Simulation summary

Task: estimate the DFT (r2SCAN) result for L12 PtNi3.
Answer: unit cell volume 47.56 Å³, number of formula units Z 1 and volume per atom 11.89 Å³

Task: estimate the DFT-PBE result for WAs in I41md.
Answer: unit cell volume (Z = 4) 134.3 Å³

Task: estimate the MACE-MPA-0 (machine-learned potential) result for AuCu5I6 in P3m1.
Answer: unit cell volume 349.8 Å³, number of atoms in the cell 12 and volume per atom 29.15 Å³

Task: estimate the hybrid DFT (HSE06) result for AlNa2H5 in P4/mmm, no. 123.
Answer: unit cell volume 97.44 Å³ and number of formula units Z 1

Q: What does r²SCAN+rVV10 give for HfCa2N2 in R-3m, no. 166?
A: The unit cell volume (hexagonal axes, 15 atoms) is 252.6 Å³.

Q: What does Stillinger-Weber (force field) give for CdZnS2 in P3m1?
A: The unit cell volume is 88.64 Å³ and the number of formula units Z is 1.

Task: estimate the DFT-PBEsol result for TiHfSi2O8 in Immm, no. 71.
Answer: unit cell volume 231.4 Å³ and number of formula units Z 2

Task: estimate the DFT-PBEsol result for SnNi3Nb3GeSi2 in Pm, no. 6.
Answer: unit cell volume 153.6 Å³, number of atoms in the cell 10 and volume per atom 15.36 Å³